Simulation summary

[DFT (PBEsol)] HfCoRuSi2 (space group Cmme): cell volume V (Z = 4) = 282.0 Å³